formula  space group  functional  result
monoclinic CoO4Sb  P21/c  r2SCAN+U  unit-cell volume 130.0 Å³; number of formula units Z 2; volume per atom 10.83 Å³
monoclinic P4PdSn3  Pc  DFT (r2SCAN)  unit-cell volume (16 atoms) 389.2 Å³; volume per atom 24.33 Å³
orthorhombic GeN2SSi  Pca21  r2SCAN+rVV10  unit-cell volume (Z = 4) 302.0 Å³
tetragonal CaNi2Si2  I4/mmm  DFT (PBE)  unit-cell volume 154.8 Å³; number of atoms in the cell 10
PbInGaO4  Imma  DFT (PBEsol)  unit-cell volume 384.1 Å³; number of atoms in the cell 28
fluorite CeO2  -  HSEsol  unit-cell volume (Z = 4) 153.7 Å³
trigonal C3N3NbTi5  P3m1  PET-MAD-S 1.6 (machine-learned potential)  unit-cell volume (12 atoms) 120.9 Å³
Ca3ZrSn2O9  Cmmm  MACE-MPA-0 (machine-learned potential)  unit-cell volume 414.9 Å³; number of atoms in the cell 30